## Nb2AsP in Imm2
optB88-vdW results
unit cell volume (8 atoms): 137.2 Å³

## IrAl15Bi8As8 in C2
r²SCAN+rVV10 results
unit cell volume (64 atoms): 1703 Å³

## double perovskite Cs2AgInF6 in Fm-3m
OFR2 results
unit cell volume: 727.6 Å³
number of atoms in the cell: 40

## SrCu2Se2 in P-3m1
PBEsol results
unit cell volume (5 atoms): 101.4 Å³